DFT results

r2SCAN run on MgRu6P4 (P-6m2) finished: electron-phonon interaction constant λ_el-ph = 0.41, partial λ of the lowest three phonon branches relative to λ_tot = 40 %, superconducting T_c = 0.36 K, anisotropic superconducting transition temperature = 0.37 K, McMillan T_c = 0.44 K, superconducting transition temperature from the Allen–Dynes formula = 0.45 K
r2SCAN run on Na3GaP2 (Ibam) finished: density of states effective mass for electrons = 0.91 m0, conduction band effective density of states N_c at room temperature = 2.2e+19 cm⁻³, splitting between the lowest and second-lowest conduction bands = 1.26 eV, m_h = 1.2 m0, hole density-of-states effective mass = 2.6 m0, effective density of states at the valence band edge at room temperature = 1.1e+20 cm⁻³
r2SCAN run on TiIr5Ga4 (P4/mmm) finished: V_zz at the Ti nucleus = 1.94 ×10²¹ V/m², (V_xx − V_yy)/V_zz at the Ti site = 0.00, Ti quadrupolar coupling magnitude = 11.6 MHz, highest NQR transition frequency for Ti = 2.48 MHz
r²SCAN+rVV10 run on Au2SiS3 (Cmc21) finished: nearest-neighbour Si–S distance = 2.13 angstrom, nearest-neighbour Au–S distance = 2.33 angstrom